## FeIr5Al6 (Cmmm)
r²SCAN results
calculated density: 12.47 g/cm3
energy relative to the most stable decomposition products: -12 meV atom⁻¹
E_coh per atom: 6.09 eV atom⁻¹
electronic density of states at the Fermi level N(EF): 0.11 per eV per atom

## Ti4NbCN4 (R3m)
PBEsol results
calculated density: 6.06 g/cm3
energy relative to the most stable decomposition products: 43 meV atom⁻¹
electronic density of states at the Fermi level N(EF): 0.40 per eV per atom